{"compound": "olivine-type GaYCaO₄", "method": "r2SCAN meta-GGA", "G [GPa]": 60.1, "Young's modulus (Y) [GPa]": 156, "Poisson's ratio": 0.30, "D_calc [g/cm3]": 4.43, "K [GPa]": 128, "AU": 0.07}
{"compound": "In2TeS2", "space_group": "I41md", "method": "r2SCAN+rVV10", "G [GPa]": 13.2, "Young's modulus (Y) [GPa]": 32.5, "Poisson's ratio": 0.23, "D_calc [g/cm3]": 4.52, "K [GPa]": 20.3, "AU": 0.18}
{"compound": "Co₃MnGe₂", "space_group": "P3̄m1", "method": "r2SCAN meta-GGA", "G [GPa]": 66}
{"compound": "TiCrSe₄", "space_group": "P2/m", "method": "r2SCAN+rVV10", "G [GPa]": 22.2, "Young's modulus (Y) [GPa]": 56.6, "Poisson's ratio": 0.28, "D_calc [g/cm3]": 5.45, "K [GPa]": 37.6, "AU": 2.0}
{"compound": "Sr₈Sb₅I", "space_group": "I4̄", "method": "r2SCAN+rVV10", "G [GPa]": 21.6, "Young's modulus (Y) [GPa]": 53.5, "Poisson's ratio": 0.24, "D_calc [g/cm3]": 4.79, "K [GPa]": 33.7, "AU": 0.25}
{"compound": "AuNi₂Sc₃", "space_group": "P4/mmm", "method": "r2SCAN meta-GGA", "G [GPa]": 43.4, "Young's modulus (Y) [GPa]": 116, "Poisson's ratio": 0.33, "D_calc [g/cm3]": 7.38, "K [GPa]": 116, "AU": 0.02}
{"compound": "ZnReHf₂", "space_group": "Fm3̄m", "method": "DFT (PBEsol)", "G [GPa]": 64, "Young's modulus (Y) [GPa]": 172}
{"compound": "Cu₂Sc₆O", "space_group": "P2₁/c", "method": "r2SCAN meta-GGA", "G [GPa]": 49.4, "Young's modulus (Y) [GPa]": 125, "Poisson's ratio": 0.26, "D_calc [g/cm3]": 4.19, "K [GPa]": 86.9, "AU": 0.19}